Compound  Symmetry  Method  Result
FeCo4  R-3m  r2SCAN  cell volume V (hexagonal axes) 167.1 Å³; number of formula units Z 3
paramontroseite O₂V  -  PBEsol  cell volume V (12 atoms) 125.0 Å³
Br₆CeCs₂  P3̄m1, no. 164  HSE06  cell volume V (Z = 1) 359.7 Å³; volume per atom 39.97 Å³
Sc3AlN4  Pm-3m  PET-OMAD-S+D3(BJ) (machine-learned potential)  cell volume V 82.45 Å³; number of formula units Z 1; volume per atom 10.31 Å³
Ba₂O₆TaZr  Fm3̄m, no. 225  MACE-MPA-0 (machine-learned potential)  cell volume V (Z = 4) 590.5 Å³
HfO₄Si  P6₃mc, no. 186  optPBE-vdW  cell volume V 281.3 Å³; number of formula units Z 2
GaTaTiW  F4̄3m, no. 216  LDA  cell volume V (16 atoms) 247.9 Å³; volume per atom 15.49 Å³
BaHfO2F2  R3m  PBE  cell volume V (hexagonal axes) 268.0 Å³; number of atoms in the cell 18
Zr  Fm3̄m, no. 225  EAM (force field)  cell volume V 93.06 Å³; number of atoms in the cell 4; volume per atom 23.27 Å³
Ag₆CaGe₂  P4/mmm, no. 123  HSE06  cell volume V 175.1 Å³; number of formula units Z 1
AsLaNiRhSn  P4/nmm, no. 129  SevenNet-0 (machine-learned potential)  cell volume V 196.3 Å³; number of atoms in the cell 10
Ga4BiSb3  P-43m  PBEsol  cell volume V (Z = 1) 234.4 Å³; volume per atom 29.30 Å³
Pt₃Ru  P4/nmm, no. 129  PBEsol  cell volume V (8 atoms) 116.7 Å³; volume per atom 14.58 Å³
As₄GeSiZn₂  I4̄, no. 82  PBEsol  cell volume V 349.1 Å³; number of formula units Z 2
U3O8  Cmcm  rVV10+U  cell volume V 706.7 Å³; number of formula units Z 4; volume per atom 16.06 Å³
Ge₂SeSn₂Te₃  Cm, no. 8  PBEsol  cell volume V 439.4 Å³; number of formula units Z 2